Calculated properties

Task: estimate the r2SCAN result for rock-salt PY in Fm-3m.
Answer: volume of the unit cell 183.5 Å³ and number of formula units Z 4

Task: estimate the r2SCAN result for Ba2Ga10Ir3Rh in Cm.
Answer: volume of the conventional unit cell (Z = 2) 650.5 Å³ and volume per atom 20.33 Å³

Q: What does HISS give for AlCaGe2In in P3m1?
A: The unit cell volume (Z = 1) is 116.5 Å³.

Q: What does HSE06 give for AgZn2InO4 in I-42m?
A: The cell volume (16 atoms) is 222.3 Å³.

Q: What does r2SCAN give for Ca4O10Sn3 in I4/mmm?
A: The unit-cell volume is 452.6 Å³ and the number of atoms in the cell is 34.

Q: What does PET-OMat-S (machine-learned potential) give for Hf2NbGa in Cmcm?
A: The cell volume V is 307.8 Å³ and the number of formula units Z is 4.

Q: What does r2SCAN give for Bi4CdGe2Zn in I-4?
A: The conventional cell volume is 531.4 Å³ and the number of formula units Z is 2.

Q: What does SevenNet-l3i5 (machine-learned potential) give for Ba2LaNbO6 in C2/m?
A: The unit cell volume is 333.4 Å³ and the number of formula units Z is 2.

Q: What does r2SCANh give for CaCu2S2 in P-3m1?
A: The conventional cell volume (5 atoms) is 85.80 Å³.

Task: estimate the LDA result for Ba2FeO6Ta in P4/mmm.
Answer: unit cell volume 126.7 Å³, number of atoms in the cell 10 and volume per atom 12.67 Å³

Task: estimate the r2SCAN result for VCrB2 in Amm2.
Answer: unit cell volume 68.60 Å³ and number of atoms in the cell 8

Q: What does LDA give for F3Sb in Cmcm (remark: doubtful: it relaxed to a cell whose proportions differ from the given one's by over 8%)?
A: The cell volume V is 209.0 Å³ and the number of formula units Z is 4.